DFT results

Ti$_{3}$O$_{4}$ (titanium oxide) in I4$_{1}$/a, tetragonal by r2SCAN+U → site magnetic moment (max.) 1.24 μ_B, μ_0M_s 0.00 T, ferromagnetic stabilization energy relative to the lowest competing magnetic order -5 meV per magnetic atom
FeSnSe$_{2}$ (iron tin selenide) in Pmmn, orthorhombic by r2SCAN → site magnetic moment (max.) 3.16 μ_B, μ_0M_s 0.00 T, ferromagnetic stabilization energy relative to the lowest competing magnetic order -274 meV per magnetic atom
BaCrS$_{2}$ (barium chromium sulfide) in P4/nmm, tetragonal by PBE → site magnetic moment (max.) 3.04 μ_B, μ_0M_s 0.00 T, ferromagnetic stabilization energy relative to the lowest competing magnetic order -9 meV per magnetic atom
Cr2Mn2Ge2C in I4/mmm by r2SCAN+rVV10 → site magnetic moment (max.) 3.59 μ_B, μ_0M_s 0.00 T, spin polarization ratio at the Fermi energy (absolute value) 0.0 %, ferromagnetic stabilization energy relative to the lowest competing magnetic order -42 meV per magnetic atom
Ba$_{2}$CoO$_{3}$(O$_{2}$) in Cmcm, orthorhombic by r2SCAN+U → site magnetic moment (max.) 0.98 μ_B, μ_0M_s 0.10 T, spin polarization ratio at the Fermi energy (absolute value) 100 %, ferromagnetic stabilization energy relative to the lowest competing magnetic order 10 meV per magnetic atom
Na$_{2}$LiCoF$_{6}$ (sodium lithium cobalt fluoride) in P$\bar{3}$1m, trigonal by r2SCAN+U (remark: the magnetic order is undecided) → site magnetic moment (max.) 3.14 μ_B, μ_0M_s 0.00 T, ferromagnetic stabilization energy relative to the lowest competing magnetic order 0.0 meV per magnetic atom
TiMn$_{6}$Sn$_{5}$Ge (titanium manganese tin germanide) in P6mm, hexagonal by r2SCAN → site magnetic moment (max.) 3.66 μ_B, μ_0M_s 0.00 T, spin polarization ratio at the Fermi energy (absolute value) 0.0 %
RbAlMoI7 in Cmc21 by r2SCAN+rVV10 → site magnetic moment (max.) 2.15 μ_B, μ_0M_s 0.00 T, ferromagnetic stabilization energy relative to the lowest competing magnetic order -214 meV per magnetic atom
triclinic thallium iron oxide (TlFeO₂) in P1 by r2SCAN → site magnetic moment (max.) 3.49 μ_B, μ_0M_s 0.00 T, ferromagnetic stabilization energy relative to the lowest competing magnetic order -341 meV per magnetic atom
Li4CaZnFe4O10 in P1 by r2SCAN → site magnetic moment (max.) 3.59 μ_B, μ_0M_s 0.00 T, ferromagnetic stabilization energy relative to the lowest competing magnetic order -263 meV per magnetic atom
Ra-Tl-Bi compound Ra$_{2}$TlBi$_{2}$ in Immm, orthorhombic by r2SCAN+rVV10 → site magnetic moment (max.) 0.17 μ_B, μ_0M_s 0.00 T, spin polarization ratio at the Fermi energy (absolute value) 0.0 %, ferromagnetic stabilization energy relative to the lowest competing magnetic order -15 meV per magnetic atom
CsNi2Te2 in I4/mmm by r2SCAN → site magnetic moment (max.) 0.53 μ_B, μ_0M_s 0.00 T, spin polarization ratio at the Fermi energy (absolute value) 0.0 %, ferromagnetic stabilization energy relative to the lowest competing magnetic order -9 meV per magnetic atom